DFT results

RPBE predicts that orthorhombic B4 Mo1 Nb2 Ti3 (Amm2) (remark: +1.02 eV and +1.10 eV on other faces) has an energy of adsorption of H minus that of OH using the Hammer–Hansen–Nørskov revised PBE (RPBE) functional of 1.23 eV.